DFT results

Task: estimate the PET-OMat-S (machine-learned potential) result for Ge1 Mn1 Sb2 Se4 Te1 (No. 8).
Answer: unit-cell volume (Z = 2) 490.9 Å³

Q: What does HSE06 hybrid DFT give for Tb(SeO3)Cl (Pnma)?
A: The unit-cell volume is 458.6 Å³ and the number of atoms in the cell is 24.

Task: estimate the r2SCAN+U result for tetragonal Sr2NiMoO6.
Answer: unit-cell volume (Z = 2) 244.0 Å³

Task: estimate the HSE06 hybrid DFT result for B20 PtAl (No. 198).
Answer: unit-cell volume (8 atoms) 115.6 Å³ and volume per atom 14.45 Å³

Task: estimate the r2SCAN meta-GGA result for Al1 Ga1 Pt2 (No. 139).
Answer: unit-cell volume 116.8 Å³, number of formula units Z 2 and volume per atom 14.60 Å³

Q: What does r2SCAN+rVV10 give for Al1 S3 Se1 V1 (No. 156)?
A: The unit-cell volume is 115.3 Å³, the number of formula units Z is 1 and the volume per atom is 19.21 Å³.

Q: What does r2SCAN meta-GGA give for Co1 Li1 Ni1 Si1 (No. 216)?
A: The unit-cell volume (Z = 4) is 163.4 Å³.

Q: What does r2SCAN meta-GGA give for Al2 Li3 O12 P3 (No. 5)?
A: The unit-cell volume (40 atoms) is 487.6 Å³.